Calculated properties

Calculations on Mn3CP (Cmcm) with r²SCAN yield a N_3d(E_F) of Mn in states/(eV·Mn atom) of 0.59, a N_2p(E_F) of C in states/(eV·C atom) of 0.066 and a N_3p(E_F) of P in states/(eV·P atom) of 0.10.
With r²SCAN, we obtain for WNi2Rh2 (C2/m) a N_5d(E_F) of W in states/(eV·W atom) of 0.80, a N_3d(E_F) of Ni in states/(eV·Ni atom) of 1.25 and a N_4d(E_F) of Rh in states/(eV·Rh atom) of 0.97.
Calculations on TlCuScS3 (thallium copper scandium sulfide) (P21/m) with r²SCAN yield a N_6s(E_F) of Tl in states/(eV·Tl atom) of 0.12, a N_6p(E_F) of Tl in states/(eV·Tl atom) of 0.027, a N_3d(E_F) of Cu in states/(eV·Cu atom) of 0.68, a N_3d(E_F) of Sc in states/(eV·Sc atom) of 0.095 and a N_3p(E_F) of S in states/(eV·S atom) of 0.54.
Calculations on Ti2PdC (Cmcm) with r²SCAN yield a N_3d(E_F) of Ti in states/(eV·Ti atom) of 1.02, a N_4d(E_F) of Pd in states/(eV·Pd atom) of 0.24 and a N_2p(E_F) of C in states/(eV·C atom) of 0.080.
With r²SCAN, we obtain for Ag8Zn4In (C2/m) a N_4d(E_F) of Ag in states/(eV·Ag atom) of 0.037, a N_3d(E_F) of Zn in states/(eV·Zn atom) of 0.005, a N_5s(E_F) of In in states/(eV·In atom) of 0.069 and a N_5p(E_F) of In in states/(eV·In atom) of 0.55.
With r²SCAN, we obtain for Nb2W3B2 (niobium tungsten boride) (C2/m) a N_4d(E_F) of Nb in states/(eV·Nb atom) of 0.47, a N_5d(E_F) of W in states/(eV·W atom) of 0.38 and a N_2p(E_F) of B in states/(eV·B atom) of 0.057.
Calculations on the Sr-Ca-Pd compound SrCaPd (P21/m) with r2SCAN+rVV10 yield a N_4d(E_F) of Sr in states/(eV·Sr atom) of 0.59, a N_3d(E_F) of Ca in states/(eV·Ca atom) of 0.31 and a N_4d(E_F) of Pd in states/(eV·Pd atom) of 0.069.
With r²SCAN, we obtain for YCo4Al (F-43m) a N_4d(E_F) of Y in states/(eV·Y atom) of 0.28, a N_3d(E_F) of Co in states/(eV·Co atom) of 1.45 and a N_3p(E_F) of Al in states/(eV·Al atom) of 0.29.
With r²SCAN, we obtain for Fe2Ni7 (P-62m) a N_3d(E_F) of Fe in states/(eV·Fe atom) of 0.38 and a N_3d(E_F) of Ni in states/(eV·Ni atom) of 0.80.
With r²SCAN, we obtain for the Nb-Ir compound Nb5Ir (Cmmm) a N_4d(E_F) of Nb in states/(eV·Nb atom) of 0.47 and a N_5d(E_F) of Ir in states/(eV·Ir atom) of 0.26.
With r²SCAN, we obtain for the Pd-Cu-Au-Ga compound PdCuAuGa (Pmmm) a N_4d(E_F) of Pd in states/(eV·Pd atom) of 0.39, a N_3d(E_F) of Cu in states/(eV·Cu atom) of 0.15, a N_5d(E_F) of Au in states/(eV·Au atom) of 0.16, a N_4s(E_F) of Ga in states/(eV·Ga atom) of 0.073 and a N_4p(E_F) of Ga in states/(eV·Ga atom) of 0.61.
Calculations on the Sc-Mg-Hf-Ag compound ScMgHfAg (P4mm) with r²SCAN yield a N_3d(E_F) of Sc in states/(eV·Sc atom) of 0.92, a N_5d(E_F) of Hf in states/(eV·Hf atom) of 1.19 and a N_4d(E_F) of Ag in states/(eV·Ag atom) of 0.035.